formula, space group, case, method, remark, result
orthorhombic BaY₂O₄, Pnma, -, r2SCAN, -, "K/G 1.96; compressional wave velocity 6.02 km/s; transverse elastic wave velocity vt 3.32 km/s; vm 3.70 km/s; Debye temperature (ΘD) 441 K; κph,min 1.1 W/m·K"
2H-MoTe2, P63/mmc, "P substituting for Mo, 1 in 8", MS1, doubtful: it includes the strain energy of another functional's geometry, energy of substitution 3.1 eV
monoclinic Sc₁₆HfCo₂₄Ir₇ (110) surface, C2/m, -, r2SCAN, -, surface energy per unit area 2.1 J/m2
Fe2Pt9Zn, P4/mmm, -, r2SCAN, -, electric field gradient (EFG) Vzz at iron nuclei -1.06 ×10²¹ V/m²; (Vxx − Vyy)/Vzz at the Fe site 0.12; electric field gradient (EFG) Vzz at zinc nuclei 0.49 ×10²¹ V/m²; (Vxx − Vyy)/Vzz at the Zn site 0.13; size of the Zn NMR quadrupolar coupling CQ 1.45 MHz; highest pure quadrupole resonance frequency of zinc 0.432 MHz
"a-Ge–As–S (31 at.% Ge, 37 at.% As and 32 at.% S)", -, -, r²SCAN+rVV10, a learned potential made the glass, density 4.01 g/cm^3
monoclinic HfO2, P21/c, Mg on Hf's site next to N on O's site, PBE0, the host may rearrange around Mg_Hf–N_O(+5); Mg_Hf–N_O(+5) may not be converged; the host may rearrange around Mg_Hf(+1), "binding energy of the complex (Mg_Hf• + N_O•••• -> (Mg_Hf-N_O)•••••, isolated defects minus complex) 1.92 eV"
chalcopyrite AgAlS₂, -, strontium on the silver site (Sr_Ag), r²SCAN with HSE06 band edges, further charges may be stable, (0/1+) charge transition level above the VBM 3.10 eV; (0/1+) charge transition level below the CBM 0.06 eV
tetragonal La₂Pd₃AuAl₄, P-4m2, -, r2SCAN, -, La 5d PDOS at EF (states/eV/La atom) 1.13; La 4f PDOS at EF (states/eV/La atom) 0.098; Pd 4d PDOS at EF (states/eV/Pd atom) 0.23; Au 5d PDOS at EF (states/eV/Au atom) 0.12; Al 3p PDOS at EF (states/eV/Al atom) 0.73